Simulation summary

GGA-PBEsol run on NiPt2 (001) surface [I41/amd], 17.1 Å thick film finished: calculated energy gap = 0.0 eV
r²SCAN run on BiCaF5 [P21/c] finished: absolute value of the nuclear quadrupole coupling constant of bismuth = 260 MHz, frequency of the uppermost Bi NQR line = 42.2 MHz
r²SCAN+SOC run on Ag3F8Ta [C222] finished: SOC-corrected r2SCAN band gap = 1.94 eV
r²SCAN run on Ni5Rh4Cu [C2/m] finished: Ni 3d PDOS per atom integrated over occupied states = 8.7, centre of gravity of the occupied Ni 3d states with respect to the Fermi energy = -2.22 eV, Rh 4d PDOS per atom integrated over occupied states = 8.3, centre of gravity of the occupied Rh 4d states with respect to the Fermi energy = -2.95 eV, Cu 3d PDOS per atom integrated over occupied states = 9.7, centre of gravity of the occupied Cu 3d states with respect to the Fermi energy = -2.93 eV